Computed values

| crystal | space group | method | unit cell volume [Å³] | number of atoms in the cell | volume per atom [Å³] |
|---|---|---|---|---|---|
| 2H-SnS$_{2}$ | P$\bar{3}$m1 | DFT-LDA | 64.24 | 3 | 21.41 |